| formula | symmetry | case | functional | formation energy before relaxation [eV] | net moment change [Bohr magnetons] |
|---|---|---|---|---|---|
| zirconium digermanide | #63 | neutral Zr vacancy defect, at the Zr-rich extreme | r2SCAN | 3.49 | 0.0 |